Simulation summary

Ge3 Pd3 Ru1 Si1 (space group Pm) was studied in PET-MAD-S 1.6 (machine-learned potential), where its unit cell volume equals 123.4 Å³ and its number of atoms in the cell equals 8. Ir1 La1 Si1 (space group P6₃/mmc) was studied in DFT-PBE, where its unit cell volume equals 131.7 Å³ and its number of atoms in the cell equals 6. HfZrBr4Cl4 (space group P2) was studied in CHGNet 0.3.0+D3(BJ) (machine-learned potential), where its unit cell volume equals 281.6 Å³ and its number of formula units Z equals 1. Hf1 Se4 Sn1 (space group Cmmm) was studied in DFT-PBEsol, where its unit cell volume (12 atoms) equals 315.2 Å³. Heusler UNi₂Sn was studied in hybrid DFT (HSE06), where its unit cell volume equals 268.3 Å³ and its number of atoms in the cell equals 16. Hg2 Mg2 S1 Se1 Te2 (space group Cmm2) was studied in PET-OMAD-S (machine-learned potential), where its unit cell volume equals 472.1 Å³ and its number of formula units Z equals 2. Within DFT-PBE, Ni1 S6 Sn1 Y2 (space group P-6m2) is found to have a unit cell volume (10 atoms) of 234.1 Å³. Within mBEEF, P1 Rh3 Y1 (space group I4mm) is found to have a unit cell volume (Z = 2) of 161.7 Å³. Within PET-OMat-S (machine-learned potential), C2 Ge1 P4 (space group Pn-3m) is found to have a unit cell volume of 936.1 Å³ and a number of atoms in the cell of 14. Within DFT-PBE, K2Si4O9 (space group P63/m) is found to have a unit cell volume (Z = 2) of 374.7 Å³. Within DFT-PBEsol, YScSe2 (space group Cm) is found to have a unit cell volume (Z = 2) of 171.7 Å³. α-NaHg was studied in DFT (r2SCAN), where its unit cell volume (Z = 8) equals 400.8 Å³. Within r²SCANh, Ag1 Cl6 Fr1 K1 Sc1 (space group F-43m) is found to have a unit cell volume of 1131 Å³, a number of atoms in the cell of 40 and a volume per atom of 28.27 Å³. Within DFT (r2SCAN), Cs2 Na1 Sb1 Se4 (space group I-42m) is found to have a unit cell volume of 574.6 Å³ and a number of atoms in the cell of 16. Within DFT-PBEsol, Cd1 S4 Se1 Zn4 (space group Cm) is found to have a unit cell volume of 417.4 Å³ and a number of formula units Z of 2. C₆H₄CdN₄S₂ (space group P2₁/m) was studied in r²SCAN+rVV10, where its unit cell volume (34 atoms) equals 459.3 Å³. Within DFT (r2SCAN), Al2 La1 Pt5 (space group I4/mmm) is found to have a unit cell volume of 266.1 Å³ and a number of atoms in the cell of 16. Within DFT (r2SCAN), Ru1 Y3 (space group Pnma) is found to have a unit cell volume (Z = 4) of 429.8 Å³ and a volume per atom of 26.86 Å³. Within rev-vdW-DF2, Ge2 Ir1 La1 (space group Cmcm) is found to have a unit cell volume of 342.8 Å³ and a number of atoms in the cell of 16. Cr2 In1 (space group I4/mmm) was studied in LAK, where its unit cell volume (Z = 2) equals 90.17 Å³ and its volume per atom equals 15.03 Å³. Within DFT (r2SCAN), fcc RuH is found to have a unit cell volume (8 atoms) of 62.56 Å³. Ba2 Ca1 Sr1 (space group P4mm) was studied in PET-MAD-S 1.6 (machine-learned potential), where its unit cell volume equals 223.5 Å³ and its number of formula units Z equals 1. Within rVV10, TiC (space group P3m1) is found to have a unit cell volume of 68.67 Å³ and a number of formula units Z of 3. O2 Pb1 Pd1 (space group Imma) was studied in r²SCAN+rVV10, where its unit cell volume (16 atoms) equals 238.9 Å³. Y3AuZn2 (space group P-3m1) was studied in DFT (r2SCAN), where its unit cell volume (Z = 1) equals 136.6 Å³. Ga2AsBi (space group I-42d) was studied in DFT (r2SCAN), where its unit cell volume equals 431.7 Å³ and its number of formula units Z equals 4. Within SevenNet-l3i5 (machine-learned potential), Hf1 O8 Ti2 Zr1 (space group I-4) is found to have a unit cell volume of 262.5 Å³ and a number of atoms in the cell of 24. Within SG4, Ge2 Sr1 Zn2 (space group P-3m1) is found to have a unit cell volume (5 atoms) of 110.6 Å³ and a volume per atom of 22.13 Å³. Ag2ZnSnS4 (space group I-4) was studied in r²SCAN+rVV10, where its unit cell volume (16 atoms) equals 361.9 Å³. Al6 As1 Ga1 P6 (space group R3m) was studied in DFT (r2SCAN), where its unit cell volume (hexagonal axes, Z = 3) equals 875.0 Å³ and its volume per atom equals 20.83 Å³. Ca2 Hf1 O6 Zr1 (space group C2/m) was studied in r²SCAN+D3(BJ), where its unit cell volume (20 atoms) equals 248.0 Å³ and its volume per atom equals 12.40 Å³. Hf1 N1 Ti1 (space group Cmmm) was studied in optB88-vdW, where its unit cell volume (Z = 4) equals 166.6 Å³.